Calculated properties

At the r²SCAN+rVV10 level, C2H6CsNO4S2 (P21/c) shows an electron occupation of the 2p subshell per nitrogen atom of 4.2, a DOS-weighted average of E − E_VBM over occupied N 2p states of -2.12 eV, an electron occupation of the 1s subshell per hydrogen atom of 0.6, a DOS-weighted average of E − E_VBM over occupied H 1s states of -4.62 eV, an electron occupation of the 3p subshell per sulfur atom of 1.5 and a DOS-weighted average of E − E_VBM over occupied S 3p states of -6.03 eV. At the r²SCAN level, tetragonal ScVAu4 (P4/mmm, #123) shows a G of 52.4 GPa, a modulus of elasticity in tension of 140 GPa, a negative ratio of transverse to axial strain of 0.33, a ρ_calc of 14 g/cm3, a K of 137 GPa and a universal elastic anisotropy index of 2.6. At the r²SCAN + spin-orbit coupling level, n-type conduction in cubic ThPtSn (F-43m, #216) (remark: The undoped crystal's own electrons and holes change the coefficient by 10 μV/K or more up to 10¹⁸ per cm³ at 600 K and up to 10¹⁹ at 900 K, and the second set's often at heavier doping and lower temperature too. Those values hang on the gap, and on giving electrons and holes the same relaxation time. HSE06 gives these bands a gap of 0.95 eV) shows a thermoelectric power at 900 K and a carrier density of 1e+18 cm⁻³ of -77 μV/K, a thermoelectric power at 900 K and a carrier density of 1e+19 cm⁻³ of -420 μV/K, a thermoelectric power at 900 K and a carrier density of 1e+20 cm⁻³ of -359 μV/K and a thermoelectric power at 900 K and a carrier density of 1e+21 cm⁻³ of -182 μV/K. At the r²SCAN+U level, MnP4O11 (P21/c) shows an E_above_hull of 0.0 meV atom⁻¹ and a ρ_calc of 2.68 g/cm3. At the r²SCAN+rVV10 level, SnSe2 (0001) covered by Ba3As2O8 (0001) shows a work of separation W_sep of 0.25 J/m², a shortest interatomic distance across the interface of 3.38 Å and a dipole potential step across the interface of -0.64 eV. At the HSE06 + spin-orbit coupling level, n-type conduction in monoclinic Ag2In2SeS3 (C2, #5) shows a peak thermoelectric power factor per relaxation time at 300 K of 1.5 ×10¹⁰ W/(m K² s), a peak thermoelectric power factor per relaxation time at 600 K of 4.2 ×10¹⁰ W/(m K² s) and a peak thermoelectric power factor per relaxation time at 900 K of 7.5 ×10¹⁰ W/(m K² s). According to r²SCAN with the coupling to phonons, tetragonal CaNiBN (P4/nmm, #129) has an electronic specific heat coefficient γ calculated with r2SCAN of 1.53 mJ/(mol K²). At the HSE level, a Ca monovacancy (V_Ca) in cubic antiperovskite Ca3GeO (Pm-3m, #221) shows an acceptor level (0/-1) above E_v of 0.00 eV, an acceptor level (0/-1) below E_c of 0.49 eV, a double acceptor level (-1/-2) above E_v of 0.01 eV and a double acceptor level (-1/-2) below E_c of 0.47 eV. At the vdW-DF-cx level, tetragonal Rh4Al (I4/m, #87) shows a DOS within ~0.4 eV of E_F of 0.971 states/eV per atom. According to r²SCAN, rhombohedral Sn6PbSi3 (R3m, #160) has a cell volume per atom of 31.0 A^3/atom. According to r²SCAN, Y2ScGe2 (Immm) has an electron occupation of the 4p subshell per germanium atom of 3.2 and an occupied Ge 4p band center relative to the Fermi level of -2.65 eV. At the r²SCAN level, orthorhombic Ta2NbIr (Ama2, #40) shows an ω_p of 3.92 eV, a Fermi velocity v_F (rms) of 5.35 ×10⁵ m/s, a product of resistivity and mean free path of 17.6 ×10⁻¹⁶ Ω m², a ħω_p,min of 3.91 eV, a max. plasma freq. of 3.92 eV and a figure of merit ρλ along the optimal transport axis of 17.5 ×10⁻¹⁶ Ω m². At the r²SCAN+U+rVV10 level, triclinic NaCaFe2Cl8 (P-1, #2) shows a calculated smallest direct band-gap energy E_g,dir of 0.14 eV. At the r²SCAN+rVV10 level, orthorhombic LiRaN (Pnma, #62) shows a G of 11 GPa and a modulus of elasticity in tension of 31 GPa. According to r²SCAN, monoclinic CoNi2 (C2/m, #12) has a single-crystal elastic constant C46 of -42.0 GPa. At the r²SCAN level, Pd4PtSb2 (P4/mmm) shows a N_4d(E_F) of Pd in states/(eV·Pd atom) of 0.40, a N_5d(E_F) of Pt in states/(eV·Pt atom) of 0.47, a N_5s(E_F) of Sb in states/(eV·Sb atom) of 0.089 and a N_5p(E_F) of Sb in states/(eV·Sb atom) of 0.61. At the r²SCAN level, HfZrON2 (I4mm) shows a powder SHG coefficient of 2.61 pm/V, a largest second-harmonic generation d coefficient for all-parallel polarisations of 2.87 pm/V and a Miller's rule coefficient Δ of 0.037 pm/V. At the r²SCAN+U and HSE06 level, rhombohedral YBi2NiO6 (R3, #146) shows a single-crystal elastic constant C11 of 195 GPa, a single-crystal elastic constant C12 of 130 GPa, a single-crystal elastic constant C13 of 86.9 GPa, a single-crystal elastic constant C33 of 140 GPa, a single-crystal elastic constant C44 of 49.8 GPa and a single-crystal elastic constant C14 of -3.5 GPa. At the r²SCAN level, Cs4AmO4 (C2/m) shows a net magnetization of 0.26 T. At the r²SCAN level, hexagonal Mg2InB2 (P6_3/mmc, #194) shows a G of 49 GPa and a modulus of elasticity in tension of 123 GPa. According to r²SCAN, a N-for-O substitution neighboring an O monovacancy (N_O–V_O) in anatase (TiO2) (remark: N_O–v_O(+7) may not be converged; N_O–v_O(+1) is lower with its parts further apart; a level of N_O–v_O may be missing) has a transition level (+7/+1) above E_v of 1.20 eV. At the r²SCAN+rVV10 level, tetragonal ZnBeSi2N4 (I-4, #82) shows a G of 151 GPa and a modulus of elasticity in tension of 371 GPa. According to r²SCAN + spin-orbit coupling, p-type conduction in tetragonal AgGaGeSe4 (I-4, #82) has a thermoelectric power at 600 K and a carrier density of 1e+18 cm⁻³ of 791 μV/K, a thermoelectric power at 600 K and a carrier density of 1e+19 cm⁻³ of 593 μV/K, a thermoelectric power at 600 K and a carrier density of 1e+20 cm⁻³ of 394 μV/K and a thermoelectric power at 600 K and a carrier density of 1e+21 cm⁻³ of 194 μV/K. At the r²SCAN level, orthorhombic YbB2O4 (Pbcn, #60) (at 300 K) shows a κ_lat (a axis) of 1.9 W m⁻¹ K⁻¹, a κ_lat (b axis) of 8.1 W m⁻¹ K⁻¹ and a phonon thermal conductivity parallel to c of 1.5 W m⁻¹ K⁻¹.